crystal  space group  method  result
pseudowollastonite-type SrSiO3  -  vdW-DF2  cell volume (Z = 12) 943.2 Å³; volume per atom 15.72 Å³
ZnMnFeF6  P42nm  r²SCAN+U  cell volume (Z = 2) 221.4 Å³
Tl2HgSe2  Pbam  PET-MAD-S 1.6 (machine-learned potential)  cell volume (10 atoms) 314.0 Å³; volume per atom 31.40 Å³
Co3InAlO6  Cm  PBE+U  cell volume 260.3 Å³; number of formula units Z 2
Sb2Te2O7  C2/m  LDA  cell volume (22 atoms) 324.1 Å³
Si5C4Sn  P1  PBE  cell volume 132.7 Å³; number of formula units Z 1; volume per atom 13.27 Å³
ScIn2GaN4  R-3m  PET-OMAD-S+D3(BJ) (machine-learned potential)  cell volume (hexagonal axes) 268.2 Å³; number of formula units Z 3
SbF3  Ama2  r²SCAN+rVV10  cell volume 247.5 Å³; number of atoms in the cell 16
Fe3Al2Si4  Cmcm  r2SCAN  cell volume 437.8 Å³; number of atoms in the cell 36
HfMo2CN2  P3m1  PBE  cell volume 65.61 Å³; number of atoms in the cell 6
Pb2CrSbO6  C2/m  optPBE-vdW  cell volume 259.9 Å³; number of formula units Z 2
chalcopyrite AgInTe2  -  LDA  cell volume (16 atoms) 505.8 Å³
YAcS3  Pnma  r2SCAN  cell volume (Z = 4) 504.4 Å³
BaTeI  Immm  PBEsol+D3(BJ)  cell volume (12 atoms) 473.7 Å³
Nb2Pt9Al  P4/mmm  r2SCAN  cell volume (12 atoms) 184.8 Å³; volume per atom 15.40 Å³
Ba2AgAl  R3m  HISS  cell volume (hexagonal axes, Z = 3) 525.9 Å³
Ni6HgIn5  Pmm2  r²SCAN+rVV10  cell volume 201.8 Å³; number of atoms in the cell 12; volume per atom 16.82 Å³
MnS2  Pa-3  MACE-MPA-0 (machine-learned potential)  cell volume 164.2 Å³; number of formula units Z 4
AgInGeS4  I-4  MACE-MPA-0+D3(BJ) (machine-learned potential)  cell volume (Z = 2) 334.8 Å³
Au  -  r2SCAN  cell volume 70.29 Å³; number of atoms in the cell 4; volume per atom 17.57 Å³
BeHg4S4Se  R3m  r²SCAN+D4  cell volume (hexagonal axes, 30 atoms) 717.9 Å³
NiCu2Sn4  R-3m  MACE-MPA-0 (machine-learned potential)  cell volume (hexagonal axes) 422.9 Å³; number of atoms in the cell 21
Fr8HfZrTe8  Amm2  HSE06  cell volume 1951 Å³; number of atoms in the cell 36
Hf3SnO8  P2  MACE-MPA-0 (machine-learned potential)  cell volume (12 atoms) 149.0 Å³